Computed values

crystal & symmetry & method & magnetocrystalline anisotropy (MCA) [meV per magnetic atom] \\
\hline
AgFe(SeO4)2 & C2/m & r2SCAN with spin–orbit coupling & 0.19 \\